First-principles data

HSE06 + spin-orbit coupling predicts that free carriers (electrons) in cubic Au₃Bi₄La₃ (I-43d) has a Seebeck coefficient at 300 K (doping 1e+18 per cm³) of -469 μV/K, a Seebeck coefficient at 300 K (doping 1e+19 per cm³) of -276 μV/K, a Seebeck coefficient at 300 K (doping 1e+20 per cm³) of -116 μV/K and a Seebeck coefficient at 300 K (doping 1e+21 per cm³) of -40 μV/K.
GGA-PBEsol predicts that a Co_{Ru} center in cubic In₃RuY (Pm-3m) (1 in 6) (remark: doubtful) has a substitution energy of 0.49 eV.